Simulation summary

[DFT (r2SCAN)] AgInSn (P1, #1): absorption of a small sphere in water (400 to 700 nm) = 9.4 μm²/μm³, absorption of a small sphere in water (700 to 1350 nm) = 2.5 μm²/μm³
[DFT (r2SCAN)] Co₂NiSi₂ (Pmma, #51): absorption of a small sphere in water (400 to 700 nm) = 20 μm²/μm³, absorption of a small sphere in water (700 to 1350 nm) = 4.4 μm²/μm³
[DFT (r2SCAN)] CaIrSi (P4/nmm, #129): absorption of a small sphere in water (400 to 700 nm) = 22 μm²/μm³, absorption of a small sphere in water (700 to 1350 nm) = 4.8 μm²/μm³
[DFT (r2SCAN)] AgCa₂Ge₂Si (Fmmm, #69): absorption of a small sphere in water (400 to 700 nm) = 10 μm²/μm³, absorption of a small sphere in water (700 to 1350 nm) = 5.8 μm²/μm³
[DFT (r2SCAN)] Ga₁₂Ho₄Ni (Im-3m, #229): absorption of a small sphere in water (400 to 700 nm) = 10 μm²/μm³, absorption of a small sphere in water (700 to 1350 nm) = 3.4 μm²/μm³
[DFT (r2SCAN)] GaPd₂Sm (Pnma, #62): absorption of a small sphere in water (400 to 700 nm) = 17 μm²/μm³, absorption of a small sphere in water (700 to 1350 nm) = 5.6 μm²/μm³
[DFT (r2SCAN)] Ca₃In₃Zn₂ (Cmcm, #63): absorption of a small sphere in water (400 to 700 nm) = 21 μm²/μm³, absorption of a small sphere in water (700 to 1350 nm) = 5.1 μm²/μm³
[DFT (r2SCAN)] CoFeTi₂ (P4/mmm, #123): absorption of a small sphere in water (400 to 700 nm) = 9.2 μm²/μm³, absorption of a small sphere in water (700 to 1350 nm) = 4.7 μm²/μm³
[DFT (r2SCAN)] Be₁₃Yb (Fm-3c, #226): absorption of a small sphere in water (400 to 700 nm) = 17 μm²/μm³, absorption of a small sphere in water (700 to 1350 nm) = 5.3 μm²/μm³
[DFT (r2SCAN)] Ga₆PdPt₂ (P-3m1, #164): absorption of a small sphere in water (400 to 700 nm) = 28 μm²/μm³, absorption of a small sphere in water (700 to 1350 nm) = 1.7 μm²/μm³
[DFT (r2SCAN)] ZrAlSi (Cmcm): absorption of a small sphere in water (400 to 700 nm) = 12 μm²/μm³, absorption of a small sphere in water (700 to 1350 nm) = 5.6 μm²/μm³
[DFT (r2SCAN)] Sr2Mg6Al3 (P-62m): absorption of a small sphere in water (400 to 700 nm) = 18 μm²/μm³, absorption of a small sphere in water (700 to 1350 nm) = 5.7 μm²/μm³
[DFT (r2SCAN)] InTi₂Zn (I4/mmm, #139): absorption of a small sphere in water (400 to 700 nm) = 15 μm²/μm³, absorption of a small sphere in water (700 to 1350 nm) = 5.0 μm²/μm³
[DFT (r2SCAN)] Ba₄Pt₃Zn (Pmm2, #25): absorption of a small sphere in water (400 to 700 nm) = 17 μm²/μm³, absorption of a small sphere in water (700 to 1350 nm) = 7.3 μm²/μm³
[DFT (r2SCAN)] Ag₆InSr₁₂ (Im-3, #204): absorption of a small sphere in water (400 to 700 nm) = 39 μm²/μm³, absorption of a small sphere in water (700 to 1350 nm) = 8.5 μm²/μm³
[DFT (r2SCAN)] Ca₂In₂Mg₃ (C2/m, #12): absorption of a small sphere in water (400 to 700 nm) = 21 μm²/μm³, absorption of a small sphere in water (700 to 1350 nm) = 4.1 μm²/μm³